At the r2SCAN+rVV10 with HSE06 band edges level, cubic PbSe (110) on cubic GaN (110) shows a valence offset (film less substrate) of 1.55 eV.
According to r2SCAN+rVV10 with HSE06 band edges, orthorhombic MoO3 (100) on tetragonal Pr2O2Te (102) (remark: 4f levels left out) has a valence offset (film less substrate) of -3.08 eV and a conduction offset (film less substrate) of -2.13 eV.
According to r2SCAN+rVV10, tetragonal MgSiAs2 (001) on cubic AlAs (100), fit 2 (remark: not checked against measurements) has a valence offset (film less substrate) of 0.26 eV and a conduction offset (film less substrate) of 0.03 eV.
According to hybrid DFT (HSE06), cubic AlAs (110) on tetragonal AlInP2 (112) [zincblende (110)], fit 4 (remark: this method missed its lab check) has a valence offset (film less substrate) of 0.10 eV and a conduction offset (film less substrate) of -0.11 eV.